When barium calcium copper arsenide (BaCaCu₈As₄) (space group No. 12) is calculated with r2SCAN, the average distance from the As site to its 4 nearest neighbors is 2.404 Å.